First-principles data

With SevenNet-l3i5 (machine-learned potential), we obtain for MgAuF$_4$ in P2$_1$/c, monoclinic a frequency of the lowest Γ-point optical mode (negative values denote imaginary frequencies) of 50.70 cm^-1.
Calculations on InGa$_2$Te$_2$Se in Cm, monoclinic (-3% biaxial strain parallel to (001)) with rVV10 yield a frequency of the lowest Γ-point optical mode (negative values denote imaginary frequencies) of 32.48 cm^-1.
Calculations on Sr$_3$W$_2$O$_9$ in R-3m, rhombohedral with DFT (PBEsol) yield a frequency of the lowest Γ-point optical mode (negative values denote imaginary frequencies) of -78.69 cm^-1, a one-third of the trace of the high-frequency dielectric tensor of 4.923, a zero-frequency electronic refractive index (directional average) of 2.219 and a linear birefringence (e-ray index minus o-ray index) of -0.122.
Calculations on Sc6AlN7 in I4/mmm with DFT (PBEsol) yield a frequency of the lowest Γ-point optical mode (negative values denote imaginary frequencies) of 19.64 cm^-1.
Calculations on ordered Cs$_{0.5}$K$_{0.5}$Br in R-3m, rhombohedral with DFT (PBEsol) yield a frequency of the lowest Γ-point optical mode (negative values denote imaginary frequencies) of 60.54 cm^-1, a one-third of the trace of the high-frequency dielectric tensor of 2.661, a zero-frequency electronic refractive index (directional average) of 1.631 and a linear birefringence (e-ray index minus o-ray index) of 0.009.
With DFT (PBEsol), we obtain for Li$_2$BaS$_2$ in I4/mmm, tetragonal a frequency of the lowest Γ-point optical mode (negative values denote imaginary frequencies) of 88.34 cm^-1.
With DFT (PBEsol), we obtain for Zn2SiO4 in I-42m (at 3 GPa) a frequency of the lowest Γ-point optical mode (negative values denote imaginary frequencies) of 142.4 cm^-1, a lattice thermal conductivity at 300 K, averaged over x, y and z of 16.66 W m-1 K-1, an in-plane (⊥ c) lattice thermal conductivity at 300 K of 14.10 W m-1 K-1, a c-axis κ$_{lat}$ at 300 K of 21.77 W m-1 K-1 and an average lattice thermal conductivity of the isotopically pure crystal at 300 K of 17.38 W m-1 K-1.
Calculations on BaB$_2$C$_2$ in I4/mcm, tetragonal with DFT (PBEsol) yield a frequency of the lowest Γ-point optical mode (negative values denote imaginary frequencies) of 77.13 cm^-1.